DFT results

When Ba3Ge2B6O16 (P-1, no. 2) is calculated with r2SCAN, the Fröhlich binding energy for holes is 510 meV and the Fröhlich polaron binding energy E_p (electron) is 171 meV. We ran r2SCAN on ordered Mg0.75Cd0.25Se (P-43m, no. 215) and found that its Fröhlich binding energy for holes is 60 meV and its Fröhlich polaron binding energy E_p (electron) is 24 meV. When α-GeSe (Pnma, no. 62) is calculated with r2SCAN, the Fröhlich binding energy for holes is 17 meV and the Fröhlich polaron binding energy E_p (electron) is 10 meV. When Na3LaNd2Te6 (C2/m) is calculated with r2SCAN, the Fröhlich binding energy for holes is 35 meV and the Fröhlich polaron binding energy E_p (electron) is 31 meV.